First-principles data

Q: What does SevenNet-0 (machine-learned potential) give for cubic Nb-Al-Ga compound Nb₆AlGa (Pm3̄)?
A: The volume of the unit cell is 140.8 Å³ and the number of formula units Z is 1.

Q: What does r2SCAN+rVV10 give for monoclinic Hg₂ReBr₈ (mercury rhenium bromide) (C2/m)?
A: The conventional cell volume is 671.0 Å³, the number of atoms in the cell is 22 and the volume per atom is 30.50 Å³.

Q: What does PBEsol give for tetragonal Hf-W-In compound Hf₂WIn (P4/mmm)?
A: The volume of the conventional unit cell (4 atoms) is 77.98 Å³.

Q: What does AM05 give for CdMg3O4 (P3m1)?
A: The unit cell volume is 105.9 Å³ and the number of formula units Z is 1.

Q: What does r2SCAN give for rhombohedral Sr₂Hf₇O₁₆ (strontium hafnium oxide) (R3̄)?
A: The volume of the unit cell (hexagonal axes) is 939.0 Å³ and the number of atoms in the cell is 75.

Task: estimate the r2SCAN+SOC result for hexagonal close-packed Zn.
Answer: volume of the conventional unit cell 28.71 Å³ and number of atoms in the cell 2

Task: estimate the MACE-MPA-0 (machine-learned potential) result for CuCd2GaTe4 (Cm).
Answer: cell volume (16 atoms) 521.4 Å³

Task: estimate the PBEsol result for Sc2InN3 (I4/mmm).
Answer: volume of the unit cell 140.3 Å³, number of formula units Z 2 and volume per atom 11.69 Å³

Q: What does r2SCAN give for trigonal SrCdBiH (strontium cadmium bismuth hydride) (P3m1)?
A: The volume of the unit cell (4 atoms) is 100.9 Å³ and the volume per atom is 25.23 Å³.

Q: What does PBEsol give for trigonal Ga₂Sc₄N₃P₃ (P3m1)?
A: The conventional cell volume is 211.2 Å³ and the number of atoms in the cell is 12.

Q: What does SevenNet-0 (machine-learned potential) give for tetragonal Mn-Fe-Ni compound MnFe₂Ni₃ (P4/nmm)?
A: The volume of the unit cell (12 atoms) is 137.2 Å³.

Task: estimate the LDA result for tetragonal Hf₄GeSi (I422).
Answer: unit cell volume (12 atoms) 216.5 Å³

Q: What does MACE-MPA-0 (machine-learned potential) give for cubic Li-Nb-Fe-Sn compound LiNbFeSn (F4̄3m)?
A: The volume of the unit cell (Z = 4) is 227.0 Å³.

Q: What does PET-OMAD-S+D3(BJ) (machine-learned potential) give for Mg5Se2Te3 (I-4m2)?
A: The volume of the unit cell is 583.4 Å³ and the number of formula units Z is 2.

Task: estimate the PBEsol result for PbZrO3 (Pbam).
Answer: unit cell volume (40 atoms) 565.4 Å³

Task: estimate the SevenNet-l3i5 (machine-learned potential) result for monoclinic Mg₄CdZnS₆ (magnesium cadmium zinc sulfide) (P2/m).
Answer: volume of the unit cell (Z = 1) 219.4 Å³

Q: What does revPBE give for η-AuSn₄ (Ccce)?
A: The volume of the conventional unit cell (Z = 4) is 545.4 Å³.

Q: What does HSE06 give for orthorhombic Au-Al compound Au₅Al₃ (Cmmm)?
A: The volume of the conventional unit cell (Z = 2) is 263.7 Å³.

Q: What does HSE06 give for VAu3 (R-3m)?
A: The unit cell volume (hexagonal axes, 12 atoms) is 209.9 Å³.

Q: What does PBEsol give for zinc-blende AlAs (F-43m)?
A: The unit cell volume (Z = 4) is 183.7 Å³.

Q: What does r2SCAN give for orthorhombic InVO₄ (indium vanadium oxide) (Cmmm)?
A: The unit cell volume is 134.8 Å³, the number of formula units Z is 2 and the volume per atom is 11.23 Å³.

Q: What does MACE-MPA-0+D3(BJ) (machine-learned potential) give for monoclinic ScInTa₂O₈ (scandium indium tantalum oxide) (P2)?
A: The cell volume (Z = 1) is 144.4 Å³ and the volume per atom is 12.03 Å³.

Q: What does r2SCAN give for orthorhombic NaGaF₄ (sodium gallium fluoride) (Cmcm)?
A: The conventional cell volume is 310.9 Å³, the number of formula units Z is 4 and the volume per atom is 12.95 Å³.

Task: estimate the r2SCAN+rVV10 result for tetragonal Sr₂Ag₂SeSF₂ (P4mm).
Answer: conventional cell volume (Z = 1) 153.1 Å³ and volume per atom 19.14 Å³

Task: estimate the MACE-MPA-0 (machine-learned potential) result for orthorhombic Li₂TaNbO₆ (lithium tantalum niobium oxide) (Amm2).
Answer: cell volume V 293.9 Å³ and number of atoms in the cell 20

Task: estimate the r2SCAN result for YTi2N3 (Immm).
Answer: unit cell volume (Z = 2) 133.1 Å³

Q: What does AM05 give for orthorhombic Zr-Ni-Au-In compound Zr₂NiAuIn (Cmmm)?
A: The unit cell volume (Z = 4) is 368.5 Å³.

Q: What does r2SCAN give for tetragonal K₂Zn₅Sb₄ (potassium zinc antimonide) (I4̄2m)?
A: The unit cell volume (22 atoms) is 567.6 Å³.

Task: estimate the PBE result for sulvanite-type Cu3TaSe4 (P-43m).
Answer: conventional cell volume (Z = 1) 188.9 Å³

Q: What does r2SCAN give for trigonal FeTi₃Te₆ (iron titanium telluride) (P3̄1m)?
A: The volume of the conventional unit cell is 254.9 Å³ and the number of formula units Z is 1.

Q: What does HSE06 give for tetrarooseveltite (BiAsO₄)?
A: The conventional cell volume (Z = 4) is 303.8 Å³ and the volume per atom is 12.66 Å³.

Task: estimate the PBE result for cubic In₂Ge₂O₇.
Answer: unit cell volume (88 atoms) 963.9 Å³ and volume per atom 10.95 Å³